Computed values

formula; symmetry; method; ρλ figure of merit along the worst transport axis [×10⁻¹⁶ Ω m²]
Cr9Ru4; R-3m; r²SCAN; 45.3